Crystal, Symmetry, Functional, Result
In2Rh4CaBa, P2/m, DFT (r2SCAN), conventional cell volume 195.4 Å³; number of formula units Z 1
α-GeTe, -, DFT (LDA), volume of the unit cell (hexagonal axes) 158.3 Å³; number of formula units Z 3
Cd3BeS2Se2, R3m, vdW-DF-cx, "conventional cell volume (hexagonal axes, Z = 3) 573.9 Å³"
2H-GaCuO2, P6_3/mmc, DFT-PBEsol, volume of the conventional unit cell 87.16 Å³; number of atoms in the cell 8; volume per atom 10.90 Å³